Computed values

Calculations on TiNbMoGa in P4mm with r²SCAN yield a formation energy of -0.35 eV/atom. With r²SCAN with HSE06 band edges, we obtain for Cl_S in zinc-blende SZn in F-43m a transition level above valence band (+1/0) of 3.33 eV and a transition level below conduction band (+1/0) of 0.04 eV. As measured, SZn (phase not stated) has a defect level below the conduction band of 100 meV (for Cl, donor, anion site) and a defect level below the conduction band of 0.1 eV (for Cl, donor, Cl on S site).